Computed values

* TaS2, sheet: r²SCAN electron work function 5.09 eV
* Nb₈Ir(001) slab (#69), 13.7-Å-thick slab: r²SCAN electron work function 4.58 eV
* Sc₃Se₄(100) slab (#12), outermost layer half a plane of Sc, subsurface 2 Se: r²SCAN electron work function 2.37 eV
* TiPd₅Ge(112) slab (#123): r²SCAN electron work function 4.97 eV
* Sc₄SbTe₃(101) slab (#139), outermost layer ScTe, subsurface ScTe and ScSb: r²SCAN+rVV10 electron work function 3.22 eV
* IrCo₂Al(110) slab (#123), 5.5-Å-thick slab: HSE06 electron work function 4.43 eV
* Gd₂Os(111) slab (#225): r²SCAN+rVV10 electron work function 2.88 eV
* Co2B (I4/mcm), (110) surface, ending in 2 Co over Co: r²SCAN electron work function 4.72 eV
* Sr₂Cd₆In(110) slab (#63): r²SCAN electron work function 3.19 eV
* TbPt₄In(111) slab (#216), outermost layer half a plane of In, subsurface 3 Pt: r²SCAN electron work function 4.56 eV
* InTe₅(001) slab (#8), outermost layer half a plane of Te, subsurface Te and In: r²SCAN+rVV10 electron work function 4.71 eV
* TiRh (P4/mmm), (211) surface: r²SCAN electron work function 3.91 eV
* Ge₃SbTe₆(201̄) slab (#11): r²SCAN+rVV10 electron work function 4.91 eV
* TaV5C4 (C2/m), (001) surface: r²SCAN electron work function 3.40 eV
* γ-Nb4N3 (I4/mmm), (101) surface, ending in Nb over NbN: r²SCAN electron work function 3.34 eV
* ScTa₄B₆(021) slab (#65), outermost layer Ta, subsurface Sc: r²SCAN electron work function 3.57 eV